Simulation summary

the learned potential PET-MAD (on structures that it relaxed and DFT didn't) run on Na2Zn4O5 (C2/m), ion: Na, by: vacancy finished: migration barrier for Na by vacancies, by a learned potential = 0.78 eV